Calculated properties

Formula; Space group; Case; Method; Remark; Result
Cu3AsS2Se2; I-42m; random alloy; r2SCAN meta-GGA; -; formation enthalpy -0.23 eV/atom
WRuIr2; I-4m2, no. 119; in the WRuNi2 lattice; PET-OMat-S (machine-learned potential); without LO-TO splitting; highest optical phonon frequency at Γ 250 cm-1
HgBi2F8; C2/m, no. 12; -; BLYP+U; -; calculated E_gap 3.26 eV
gallium(III) arsenide; F-43m, no. 216; Mo_i diffusion, zinc-blende, charge state +2, unpaired electrons: 2; r2SCAN meta-GGA; "If the spin changes on the way, to 4 unpaired electrons, the barrier in r2SCAN could be as low as 1.17 eV; If the spin changes on the way, to 4 unpaired electrons, the barrier in HSE06 could be as low as 1.20 eV"; barrier to long-range migration in three dimensions 1.45 eV
La3In4Ge; I4/mcm; -; r2SCAN meta-GGA; -; "temperature coefficient of resistivity at room temperature 0.34 % per K; electrical resistivity at 77 K 34 micro-ohm cm; resistivity of a 8 nm nanowire along the most favorable of the three axes at room temperature 200 micro-ohm cm; current-weighted MFP at room temperature 2.3 nm; Drude relaxation time at room temperature 6.2 fs; electronic thermal conductivity from the Wiedemann–Franz law at room temperature 4.5 W m⁻¹ K⁻¹"
MgInAlO4; R3m; -; DFT (PBEsol); without LO-TO splitting; highest optical phonon frequency at Γ 703 cm-1
MgYPtGe2; I-4m2, no. 119; -; PET-OMat-S (machine-learned potential); without LO-TO splitting; highest optical phonon frequency at Γ 300 cm-1
HZO; Pc, no. 7; F_O-O_i associate, ordered mixed crystal; r2SCAN meta-GGA; F_O–O_i(-1) has rearranged away from the named sites; binding energy (> 0 is attractive) for F_O (q = +1) + O_i (q = -2) ⇌ (F_O-O_i) (q = -1) 0.97 eV
gold(III) phosphate; C2/c, no. 15; CB electrons; r²SCAN + SOC; The electrons are so heavy that they may hop rather than move in bands, which the calculation assumes; "Seebeck coefficient α for a doping density of 1e+18/cm³ at room temperature -721 uV/K; Seebeck coefficient α for a doping density of 1e+19/cm³ at room temperature -523 uV/K; Seebeck coefficient α for a doping density of 1e+20/cm³ at room temperature -326 uV/K; Seebeck coefficient α for a doping density of 1e+21/cm³ at room temperature -143 uV/K"
Sc2CoCu; Fm-3m, no. 225; -; r2SCAN meta-GGA; -; "ε_2^inter(3 eV) 8.5; ε_2^inter(5 eV) 7.3"
CsMgVI6; C2, no. 5; -; HSE06 hybrid DFT; -; largest absolute integrated magnetization in any V atomic sphere 1.98 μ_B
Sc2SbBi; P6_3/mmc, no. 194; under 4 GPa pressure; DFT-LDA; -; calculated E_gap 0.00 eV